DFT results

PBEsol predicts that Ta2VSi6 (C222) has a Debye temperature from elastic constants of 599.7 K.
PET-MAD-S 1.6 (machine-learned potential) gives In3GaAl2PN5 (Cm) a Debye temperature from elastic constants of 480.1 K.